CaF2-type cobalt disilicide, gap: HSE06 by an index that was given by hand (remark: with an index that was given by hand) → mask-induced best-focus difference between two pitches 6.5 nm, layer thickness d (OD = 3, λ = 193 nm) 51 nm, image contrast of the mask's dense lines 98.5 %, film RI at 193 nm 2.77, film k at 193 nm 2.00